crystal & space group & functional & remark & bulk over shear modulus & longitudinal sound speed [km/s] & transverse sound speed [km/s] & mean sound speed [km/s] & Debye temperature [K] & minimum lattice thermal conductivity [W/(m K)] \\
\hline
strontium rhodium tantalum oxide Sr$_{2}$RhTaO$_{6}$ & Fm$\bar{3}$m & DFT-r2SCAN & - & 1.93 & 6.60 & 3.65 & 4.07 & 521 & 1.4 \\
intermetallic Sc$_{3}$NiCu$_{2}$Zn$_{3}$ & P$\bar{6}$2m & DFT-r2SCAN & metallic, and in good metals electrons carry most of the heat & 3.22 & 4.93 & 2.31 & 2.60 & 308 & 0.84 \\
(NH4)2SnCl6 & Fm-3m & r2SCAN+rVV10 & - & 2.48 & 3.30 & 1.69 & 1.89 & 229 & 0.61 \\
indium chloride InCl & Cmcm & r2SCAN+rVV10 & - & 2.34 & 2.70 & 1.41 & 1.58 & 155 & 0.33 \\
zinc tin oxide ZnSnO$_{3}$ & R$\bar{3}$c & DFT-r2SCAN & - & 2.17 & 6.78 & 3.62 & 4.04 & 535 & 1.5 \\
calcium magnesium zinc oxide CaMgZn$_{2}$O$_{4}$ & I$\bar{4}$2m & DFT-r2SCAN & - & 3.89 & 5.82 & 2.55 & 2.88 & 365 & 1.1 \\
sodium vanadium sulfide NaVS$_{2}$ & R3m & DFT-r2SCAN & - & 1.85 & 5.78 & 3.24 & 3.61 & 408 & 0.99 \\
MnPd8Te2 & C2/m & DFT-r2SCAN & metallic, and in good metals electrons carry most of the heat & 3.52 & 3.82 & 1.73 & 1.96 & 227 & 0.62 \\
intermetallic Ba$_{2}$Au$_{2}$Al & C2/m & DFT-r2SCAN & metallic, and in good metals electrons carry most of the heat & 2.98 & 2.44 & 1.17 & 1.32 & 126 & 0.27 \\
titanium nickel arsenide Ti$_{3}$Ni$_{4}$As$_{4}$ & I$\bar{4}$2m & DFT-r2SCAN & - & 1.94 & 6.08 & 3.36 & 3.75 & 446 & 1.1 \\
Sr2MgZn3In4 & P-4m2 & DFT-r2SCAN & metallic, and in good metals electrons carry most of the heat & 2.04 & 3.69 & 2.01 & 2.24 & 229 & 0.51 \\
barium gadolinium gold selenide BaGdAuSe$_{3}$ & Cmcm & r2SCAN+rVV10 & - & 2.04 & 3.39 & 1.85 & 2.06 & 205 & 0.44 \\
CsPO$_{2}$N$_{2}$H$_{4}$ & P4$_{3}$2$_{1}$2 & DFT-r2SCAN & - & 1.84 & 3.53 & 1.98 & 2.20 & 286 & 0.79 \\
BaMg2NiGa & P4/mmm & DFT-r2SCAN & metallic, and in good metals electrons carry most of the heat & 1.42 & 4.55 & 2.74 & 3.03 & 315 & 0.68 \\
Hg3TeS2 & Cc & r2SCAN+rVV10 & - & 4.14 & 3.02 & 1.29 & 1.46 & 143 & 0.34 \\
Co2PdPt3 & P4/mmm & DFT-r2SCAN & metallic, and in good metals electrons carry most of the heat & 2.48 & 4.69 & 2.40 & 2.69 & 333 & 0.91 \\